With r²SCAN+rVV10, we obtain for KLuCl4 in P2/c, no. 13 a volume of the unit cell (12 atoms) of 356.4 Å³.
Calculations on MgMnCl6 in C2, no. 5 with r²SCAN+U+rVV10 yield a volume of the unit cell (Z = 2) of 368.5 Å³.
Calculations on MgHgZn2Se2S2 in Cm, no. 8 with r²SCAN yield a volume of the unit cell of 375.3 Å³, a number of formula units Z of 2 and a volume per atom of 23.46 Å³.
With r²SCAN+rVV10, we obtain for Mg(BF4)F in C2/c a volume of the unit cell of 314.7 Å³ and a number of formula units Z of 4.
Calculations on Ag5NiSn2 in Pmm2, no. 25 with RPBE yield a volume of the unit cell of 153.1 Å³ and a number of atoms in the cell of 8.
Calculations on Nb4WCr3N4 in Amm2, no. 38 with MACE-MPA-0 (machine-learned potential) yield a volume of the unit cell (24 atoms) of 278.0 Å³ and a volume per atom of 11.59 Å³.
Calculations on CaMgAl4 in F-43m, no. 216 with r²SCAN yield a volume of the unit cell of 478.1 Å³ and a number of formula units Z of 4.
Calculations on Cd2SeS in Cmmm, no. 65 with GAM yield a volume of the unit cell (16 atoms) of 489.6 Å³ and a volume per atom of 30.60 Å³.
Calculations on MgZn3O4 in Pm, no. 6 with PET-OMat-S+D3(BJ) (machine-learned potential) yield a volume of the unit cell (8 atoms) of 96.58 Å³.
Calculations on Ti2Co2Pd in P4/mbm, no. 127 with MACE-MPA-0 (machine-learned potential) yield a volume of the unit cell (Z = 2) of 134.3 Å³ and a volume per atom of 13.43 Å³.
With SevenNet-l3i5 (machine-learned potential), we obtain for MgZnTe2 in P-4m2, no. 115 a volume of the unit cell of 128.3 Å³ and a number of atoms in the cell of 4.
With PBEsol+U, we obtain for HfSnSi2O8 in Immm, no. 71 a volume of the unit cell (24 atoms) of 241.0 Å³.
Calculations on InAlPSb in Pmmm with PET-OMAD-S (machine-learned potential) yield a volume of the unit cell of 83.06 Å³, a number of formula units Z of 1 and a volume per atom of 20.77 Å³.
With r²SCAN+rVV10, we obtain for C17H14BrFO2S in P-1 a volume of the unit cell (Z = 2) of 720.0 Å³.
With LDA, we obtain for GaAlAsSb in I212121, no. 24 a volume of the unit cell of 400.7 Å³ and a number of formula units Z of 4.
Calculations on Al2NP in R3m, no. 160 with PET-OMat-S (machine-learned potential) yield a volume of the unit cell (hexagonal axes, 12 atoms) of 182.6 Å³.
Calculations on SrMg2N2 in P-3m1, no. 164 with r²SCANh yield a volume of the unit cell (Z = 1) of 71.20 Å³.
With r²SCAN, we obtain for Ba2Ni in R-3m a volume of the unit cell (hexagonal axes, 9 atoms) of 387.7 Å³.
With PBE+D3(BJ), we obtain for cubic cadmium selenide in F-43m, no. 216 a volume of the unit cell of 229.5 Å³ and a number of formula units Z of 4.
Calculations on TiPdCoGa in F-43m with r²SCAN yield a volume of the unit cell of 221.7 Å³ and a number of atoms in the cell of 16.
Calculations on zirconium silicate (ZrSiO4) in Cmmm, no. 65 with SevenNet-l3i5+D3(BJ) (machine-learned potential) yield a volume of the unit cell of 126.1 Å³ and a number of atoms in the cell of 12.
With r²SCAN, we obtain for indium disilicate (In2Si2O7) in P21/c, no. 14 a volume of the unit cell (Z = 2) of 261.4 Å³ and a volume per atom of 11.88 Å³.
With r²SCAN+U, we obtain for Fe7O8 in P-1, no. 2 a volume of the unit cell of 316.8 Å³ and a number of atoms in the cell of 30.
Calculations on Sr3Ca5Ru2N8 in P1, no. 1 with SevenNet-0 (machine-learned potential) yield a volume of the unit cell of 306.4 Å³ and a number of atoms in the cell of 18.
With GGA-PBEsol, we obtain for LaTi7Ta8C16 in P-1, no. 2 a volume of the unit cell of 351.4 Å³ and a number of formula units Z of 1.
With r²SCAN, we obtain for Sc3Rh4Al in R-3m, no. 166 a volume of the unit cell (hexagonal axes) of 375.8 Å³, a number of atoms in the cell of 24 and a volume per atom of 15.66 Å³.
Calculations on rocksalt zinc oxide in Fm-3m, no. 225 with TPSS yield a volume of the unit cell (Z = 4) of 79.22 Å³.
Calculations on luzonite-type In3GaAs4 in P-43m, no. 215 with r²SCAN+rVV10 yield a volume of the unit cell of 213.2 Å³ and a number of formula units Z of 1.
With HISS, we obtain for Gd6GeTe3Se2 in C2/m, no. 12 (remark: not the ground state) a volume of the unit cell of 663.8 Å³, a number of formula units Z of 2 and a volume per atom of 27.66 Å³.
With rev-vdW-DF2, we obtain for HfCrS2Te2 in P2/m, no. 10 a volume of the unit cell of 139.5 Å³ and a number of atoms in the cell of 6.
With r²SCAN, we obtain for Ti2RhPtCuAgAl2 in I-4, no. 82 a volume of the unit cell of 471.2 Å³ and a number of formula units Z of 4.
With GGA-PBEsol, we obtain for CoNi3Fe2 in P3m1, no. 156 a volume of the unit cell (6 atoms) of 63.96 Å³.